Calculations on hexagonal AsLa2Ni2Si [P-6m2, No. 187] with DFT (PBEsol) (remark: doubtful: two programs disagree under PBEsol) yield a resistivity times mean free path, ρλ (along c) of 161.2 10⁻¹⁶ Ω m².

Calculations on rhombohedral GeTa2Ti3 [R-3m, No. 166] (with the lattice vectors of Ta2V3Ge) with DFT (PBEsol) yield a resistivity times mean free path, ρλ (along c) of 12.75 10⁻¹⁶ Ω m².

Calculations on tetragonal PdTa2 [P4/nmm, No. 129] with DFT (r2SCAN) yield a resistivity times mean free path, ρλ (along c) of 14.52 10⁻¹⁶ Ω m².

Calculations on SrIr2Si2 [I4/mmm] with DFT (r2SCAN) yield a resistivity times mean free path, ρλ (along c) of 15.75 10⁻¹⁶ Ω m².

With DFT (PBEsol), we obtain for Nb3Cu2 [I4/mmm] a resistivity times mean free path, ρλ (along c) of 13.95 10⁻¹⁶ Ω m², a Poisson's ratio (Hill average) of 0.342, a longitudinal speed of sound in a polycrystal of 5.443 km/s, a transverse speed of sound in a polycrystal of 2.668 km/s and an elastic Debye temperature of 359.3 K.

Calculations on tetragonal Ag2Si2Sr [I4/mmm, No. 139] with DFT (PBEsol) yield a resistivity times mean free path, ρλ (along c) of 12.56 10⁻¹⁶ Ω m².

Calculations on hexagonal AgCuSr [P-6m2, No. 187] with DFT (r2SCAN) yield a resistivity times mean free path, ρλ (along c) of 21.73 10⁻¹⁶ Ω m².